{"formula": "Nb₃GaC₂", "sg": "P6₃/mmc", "xc": "SevenNet-0 (machine-learned potential)", "conventional cell volume (Z = 2) [Å³]": 164.5}
{"formula": "CaAu3B", "sg": "P-6m2", "xc": "r²SCAN+SOC", "conventional cell volume [Å³]": 88.60, "number of atoms in the cell": 5, "volume per atom [Å³]": 17.72}
{"formula": "La₃CoPd", "sg": "P2₁/c", "xc": "r2SCAN", "conventional cell volume (Z = 4) [Å³]": 528.4, "volume per atom [Å³]": 26.42}
{"formula": "LaYAg₂", "sg": "P4/mmm", "xc": "PET-OMat-S (machine-learned potential)", "conventional cell volume (4 atoms) [Å³]": 104.5}
{"formula": "antifluorite potassium sulphide", "xc": "PET-OMat-S (machine-learned potential)", "conventional cell volume (Z = 4) [Å³]": 416.8}
{"formula": "KBeAs", "sg": "P6₃/mmc", "xc": "r²SCAN+rVV10", "conventional cell volume [Å³]": 134.0, "number of atoms in the cell": 6}
{"formula": "Rb₂BrClF₈", "sg": "Immm", "xc": "r2SCAN", "conventional cell volume (24 atoms) [Å³]": 409.7}
{"formula": "D0a MoNi₃", "xc": "r2SCAN", "conventional cell volume (Z = 2) [Å³]": 92.32}
{"formula": "nitrogen (N)", "sg": "Pa-3", "xc": "rev-vdW-DF2", "remark": "doubtful: two programs disagree under rev-vdW-DF2", "conventional cell volume [Å³]": 166.6, "number of atoms in the cell": 8}
{"formula": "NaSeO₄", "sg": "P-1", "xc": "PBEsol", "conventional cell volume [Å³]": 172.6, "number of atoms in the cell": 12}
{"formula": "V₃Co₂", "sg": "P4/mmm", "xc": "PBEsol", "conventional cell volume (10 atoms) [Å³]": 118.2, "volume per atom [Å³]": 11.82}
{"formula": "Au₂Pd₂SnSb", "sg": "I4mm", "xc": "PBEsol", "conventional cell volume [Å³]": 225.1, "number of atoms in the cell": 12}
{"formula": "Zr₂ScRu₃", "sg": "Immm", "xc": "r2SCAN", "conventional cell volume (12 atoms) [Å³]": 208.6}
{"formula": "LiTaSiO₅", "sg": "C2/c", "xc": "r2SCAN", "conventional cell volume (Z = 4) [Å³]": 382.4, "volume per atom [Å³]": 11.95}
{"formula": "rock-salt lanthanum monoselenide", "xc": "PBE", "conventional cell volume [Å³]": 227.6, "number of atoms in the cell": 8}
{"formula": "K₃Tl₂Br₅", "sg": "I4/mmm", "xc": "PBEsol", "conventional cell volume [Å³]": 704.0, "number of formula units Z": 2}